compound  symmetry  functional  remark  magnetic moment per formula unit [μB]
orthorhombic PVO4  #63  GGA-PBEsol  other calculations of this phase find no net moment  2.00
anti-Ruddlesden-Popper Sr4Sb2O  I4/mmm  r²SCAN+rVV10  -  0.00
Cs2Cu2ThS4  Pnnm  HSE  -  0.00
AlBO3  #14  r²SCAN  -  0.00